DFT results

* GaF3 (space group R-3c): BEEF-vdW unit-cell volume (hexagonal axes) 299.8 Å³, number of atoms in the cell 24
* monoclinic Li2Mg4Ni2Ag (space group Cm, #8): MACE-MPA-0 (machine-learned potential) unit-cell volume (18 atoms) 297.1 Å³, volume per atom 16.50 Å³
* tetragonal Ir2Ag (space group I4/mmm, #139): GGA-PBEsol unit-cell volume 89.95 Å³, number of formula units Z 2, volume per atom 14.99 Å³
* triclinic MgHg2Se2S (space group P1, #1): PET-MAD-S 1.6 (machine-learned potential) unit-cell volume (Z = 2) 327.9 Å³
* trigonal Co2SiGe2 (space group P-3m1, #164): HSE unit-cell volume 63.01 Å³, number of atoms in the cell 5
* trigonal Sr2ZrVS6 (space group P-3m1, #164): SevenNet-l3i5 (machine-learned potential) unit-cell volume (Z = 1) 235.2 Å³, volume per atom 23.52 Å³
* cubic SrAu5 (space group F-43m, #216): optB88-vdW unit-cell volume (Z = 4) 503.8 Å³
* monoclinic KAgZrS3 (space group P21/m, #11): r²SCAN unit-cell volume (12 atoms) 285.2 Å³
* monoclinic Ca5In (space group C2/m, #12): BEEF-vdW unit-cell volume 459.3 Å³, number of atoms in the cell 12
* triclinic Na2Si5B50O18 (space group P1, #1): r2SCAN+rVV10 unit-cell volume (Z = 1) 639.8 Å³
* rhombohedral Sc4PtNi2In (space group R-3m, #166): MACE-MPA-0 (machine-learned potential) unit-cell volume (hexagonal axes) 435.3 Å³, number of atoms in the cell 24
* Li4Y3SbF16 (space group P-4): r²SCAN unit-cell volume (Z = 1) 288.5 Å³, volume per atom 12.02 Å³
* half-Heusler titanium nickel tin: PBEsol, at 300 K with vibrations, on the crystal relaxed again in that unit-cell volume 204.1 Å³, number of formula units Z 4
* TiPtTe4 (space group P2/m): DFT-LDA unit-cell volume (Z = 1) 152.9 Å³
* tetragonal CaSc2In2 (space group P4/mbm, #127): r²SCAN unit-cell volume (Z = 2) 251.9 Å³
* orthorhombic Nb6SnGeC2 (space group Amm2, #38): PET-OMat-S (machine-learned potential) unit-cell volume 315.2 Å³, number of formula units Z 2, volume per atom 15.76 Å³